| Compound | Space group | Theory | Remark | Result |
|---|---|---|---|---|
| NaLi2Sb | Fm-3m | LAK | - | unit-cell volume (16 atoms) 318.9 Å³; volume per atom 19.93 Å³ |
| Pt2CuGa | P4/mmm | PET-OMat-S (machine-learned potential) | - | unit-cell volume (Z = 1) 57.46 Å³ |
| Ag7Al3 | C2/m | PBEsol | - | unit-cell volume 322.5 Å³; number of atoms in the cell 20 |
| tetragonal Cs2SnBr2Cl4 | I4/mmm, no. 139 | optB88-vdW | - | unit-cell volume 585.9 Å³; number of formula units Z 2 |
| rhombohedral lutetium orthoaluminate (LuAlO3) | R32, no. 155 | LDA | - | unit-cell volume (hexagonal axes) 321.3 Å³; number of atoms in the cell 30 |
| hexagonal Pa3Tc2RuSn3 | P-62m, no. 189 | r2SCAN | - | unit-cell volume 189.3 Å³; number of formula units Z 1; volume per atom 21.03 Å³ |
| monoclinic PbHgTe2 | C2/m, no. 12 | SevenNet-0 (machine-learned potential) | - | unit-cell volume (24 atoms) 829.0 Å³ |
| AgCrSe2 | R3m | r²SCAN+rVV10 | - | unit-cell volume (hexagonal axes) 250.0 Å³; number of formula units Z 3 |
| orthorhombic Ca4Pd5PtP6 | Immm, no. 71 | r2SCAN | - | unit-cell volume (32 atoms) 568.0 Å³; volume per atom 17.75 Å³ |
| wurtzite magnesium selenide | P63mc, no. 186 | PBEsol | - | unit-cell volume 104.6 Å³; number of formula units Z 2 |
| rhombohedral ZnAl10O16 | R3m, no. 160 | r2SCAN | - | unit-cell volume (hexagonal axes, Z = 3) 751.7 Å³; volume per atom 9.280 Å³ |
| monoclinic Y2CrMnO6 | P21/c, no. 14 | r2SCAN | not the ground state | unit-cell volume (20 atoms) 221.4 Å³ |
| tetragonal Ba2LaFe2O7 | I4/mmm, no. 139 | r²SCAN+U | - | unit-cell volume 329.0 Å³; number of formula units Z 2 |
| B11 TiAu | P4/nmm, no. 129 | r2SCAN | - | unit-cell volume 67.31 Å³; number of formula units Z 2; volume per atom 16.83 Å³ |
| alpha-germanium | - | PET-OMAD-S (machine-learned potential) | - | unit-cell volume 182.4 Å³; number of atoms in the cell 8 |
| Pd2ZnIn | Fm-3m | r2SCAN | - | unit-cell volume (16 atoms) 252.1 Å³ |
| monoclinic AsSeCl | P21/m, no. 11 | SevenNet-0+D3(BJ) (machine-learned potential) | - | unit-cell volume (Z = 2) 144.1 Å³ |
| monoclinic TaNbC2 | C2/m, no. 12 | r2SCAN | - | unit-cell volume 178.9 Å³; number of formula units Z 4 |
| orthorhombic Pr3Ni4As4 | Immm, no. 71 | r2SCAN | - | unit-cell volume (22 atoms) 405.5 Å³ |
| Ti3IrN | Cmcm | PBEsol | - | unit-cell volume 263.0 Å³; number of formula units Z 4; volume per atom 13.15 Å³ |
| orthorhombic Y2NiAg | Amm2, no. 38 | r2SCAN | - | unit-cell volume (8 atoms) 178.8 Å³; volume per atom 22.35 Å³ |
| tetragonal TaTiNb4Si4 | P4/m, no. 83 | SevenNet-0 (machine-learned potential) | - | unit-cell volume 159.3 Å³; number of formula units Z 1; volume per atom 15.93 Å³ |
| orthorhombic W2Nb3 | Fmmm, no. 69 | PBE | - | unit-cell volume (Z = 4) 345.9 Å³ |
| Pt3Cu3Al2 | Pmmm | r2SCAN | - | unit-cell volume (Z = 1) 107.3 Å³; volume per atom 13.41 Å³ |